DFT results

Ti3Hg4B4 (titanium mercury boride) [P-3m1]
functional: DFT-r2SCAN
magnetic moment: 0.00 μB per formula unit

CoZnI3Br [P1]
functional: SCAN0
remark: another spin order may be lower
magnetic moment: 3.0 μB per formula unit